Computed values

MnAl2Se2S2 (C2) was studied in r2SCAN and HSE06, where its largest shear thickness coupling k2 equals 1.1 %, its largest clamped film e31f equals 0.25 C/m² and its largest harvesting figure equals 0.95 GPa.

CsIO3 (R3m) was studied in r²SCAN, where its largest shear thickness coupling k2 equals 22.7 %, its largest clamped film e31f equals 0.39 C/m² and its largest harvesting figure equals 2.0 GPa.

Within r2SCAN+rVV10 and r2SCAN, YAlSe3 (Pm) is found to have a largest shear thickness coupling k2 of 5.0 %, a largest clamped film e31f of 0.68 C/m² and a largest harvesting figure of 4.0 GPa.

Within r²SCAN, zincblende CdS (F-43m) is found to have a largest shear thickness coupling k2 of 4.0 %, a largest clamped film e31f of 0.33 C/m² and a largest harvesting figure of 1.3 GPa.

Gd7YO12 (I212121) was studied in r2SCAN and HSE06, where its largest shear thickness coupling k2 equals 0.0 %, its largest clamped film e31f equals 0.00 C/m² and its largest harvesting figure equals 0 GPa.